KLiBe2As2 in P-3m1, trigonal
functional: r2SCAN
highest-frequency As NQR line: 14.9 MHz